Calculated properties

- rhombohedral Al3Se2 (space group R-3m, No. 166): r²SCAN energy of formation -0.28 eV per atom
- Lu2Ni3B6 (space group Cmmm): r²SCAN interband ε2 (3 eV) 12, interband ε2 (5 eV) 6.1
- monoclinic Ag2Ga2SSe3 (space group C2, No. 5), substitutional P impurity at the S site (P_S): the study of a defect (r2SCAN, along one configuration coordinate) width of the defect's emission band at half its height, at 300 K 0.20 eV
- orthorhombic CoFe4Ir5 (space group Pmmm, No. 47): r²SCAN mean Bader charge (Fe) 0.79 e, mean Bader charge (Co) 0.51 e, mean Bader charge (Ir) -0.74 e